Calculated properties

- orthorhombic EuSi (europium monosilicide) (Cmcm): DFT-r2SCAN field gradient Vzz (Eu) -2.49 ×10²¹ V/m², field gradient's asymmetry (Eu) 0.28, quadrupole coupling size (Eu) 54.4 MHz, highest NQR line (Eu) 16.1 MHz, field gradient Vzz (Si) -2.81 ×10²¹ V/m², field gradient's asymmetry (Si) 0.93
- monoclinic Cs2NaVS4 (P2_1/m): r2SCAN+rVV10 field gradient Vzz (Na) 0.61 ×10²¹ V/m², field gradient's asymmetry (Na) 0.45, quadrupole coupling size (Na) 1.53 MHz, highest NQR line (Na) 0.790 MHz, field gradient Vzz (V) -0.72 ×10²¹ V/m², field gradient's asymmetry (V) 0.69
- CaZrIr4 (F-43m): DFT-r2SCAN field gradient Vzz (Ca) 0.00 ×10²¹ V/m², field gradient Vzz (Zr) 0.00 ×10²¹ V/m²
- tetragonal Ce2Sc2Si2O (I4/mmm): DFT-r2SCAN field gradient Vzz (O) 1.83 ×10²¹ V/m², field gradient's asymmetry (O) 0.00, quadrupole coupling size (O) 1.13 MHz, highest NQR line (O) 0.340 MHz
- Sr8Au2Sn (C2/m): DFT-r2SCAN field gradient Vzz (Sn) 9.95 ×10²¹ V/m², field gradient's asymmetry (Sn) 0.79
- monoclinic Rb2KNaBr4 (P2/m): r2SCAN+rVV10 field gradient Vzz (K) 0.75 ×10²¹ V/m², field gradient's asymmetry (K) 0.66, quadrupole coupling size (K) 1.10 MHz, highest NQR line (K) 0.588 MHz, field gradient Vzz (Na) 0.174 ×10²¹ V/m², field gradient's asymmetry (Na) 0.13
- monoclinic C12H12N2O2 (C2/c): r2SCAN+rVV10 field gradient Vzz (O) 25.5 ×10²¹ V/m², field gradient's asymmetry (O) 0.50, quadrupole coupling size (O) 15.8 MHz, highest NQR line (O) 4.53 MHz, field gradient Vzz (N) 3.38 ×10²¹ V/m², field gradient's asymmetry (N) 0.31
- Rb3LiTl2F9 (P-3m1): DFT-r2SCAN field gradient Vzz (Li) -0.01 ×10²¹ V/m², field gradient Vzz (Tl) -0.12 ×10²¹ V/m², field gradient's asymmetry (Tl) 0.00
- trigonal FeInIrO6 (P-31c): r2SCAN+U field gradient Vzz (O) 7.39 ×10²¹ V/m², field gradient's asymmetry (O) 0.89, quadrupole coupling size (O) 4.58 MHz, highest NQR line (O) 1.23 MHz
- orthorhombic RbGeON (Pca2_1): DFT-r2SCAN field gradient Vzz (Rb) -3.16 ×10²¹ V/m², field gradient's asymmetry (Rb) 0.96, quadrupole coupling size (Rb) 10.2 MHz, highest NQR line (Rb) 5.83 MHz, field gradient Vzz (Ge) -6.41 ×10²¹ V/m², field gradient's asymmetry (Ge) 0.39
- hexagonal Mg3PdIn3Ge2 (P-62m): DFT-r2SCAN field gradient Vzz (Mg) -0.67 ×10²¹ V/m², field gradient's asymmetry (Mg) 0.14, quadrupole coupling size (Mg) 3.25 MHz, highest NQR line (Mg) 0.970 MHz, field gradient Vzz (Pd) 4.88 ×10²¹ V/m², field gradient's asymmetry (Pd) 0.00
- triclinic C11H14ClN3O3S (P-1): r2SCAN+rVV10 field gradient Vzz (S) 16.1 ×10²¹ V/m², field gradient's asymmetry (S) 0.49, quadrupole coupling size (S) 27.0 MHz, highest NQR line (S) 14.1 MHz, field gradient Vzz (Cl) 2.99 ×10²¹ V/m², field gradient's asymmetry (Cl) 0.76
- tetragonal Y2TiNi3Ge4 (P-4m2): DFT-r2SCAN field gradient Vzz (Y) 2.37 ×10²¹ V/m², field gradient's asymmetry (Y) 0.79, field gradient Vzz (Ti) -0.48 ×10²¹ V/m², field gradient's asymmetry (Ti) 0.00, quadrupole coupling size (Ti) 2.86 MHz, highest NQR line (Ti) 0.613 MHz
- triclinic C18H14O (P-1): r2SCAN+rVV10 field gradient Vzz (O) -16.7 ×10²¹ V/m², field gradient's asymmetry (O) 0.07, quadrupole coupling size (O) 10.3 MHz, highest NQR line (O) 3.10 MHz
- La4Ag2In5 (P2/m): DFT-r2SCAN field gradient Vzz (Ag) 9.85 ×10²¹ V/m², field gradient's asymmetry (Ag) 0.23
- trigonal Cs3BaCa2H9 (P-3m1): DFT-r2SCAN field gradient Vzz (Ba) -2.31 ×10²¹ V/m², field gradient's asymmetry (Ba) 0.00, quadrupole coupling size (Ba) 13.2 MHz, highest NQR line (Ba) 6.59 MHz, field gradient Vzz (Ca) 0.172 ×10²¹ V/m², field gradient's asymmetry (Ca) 0.00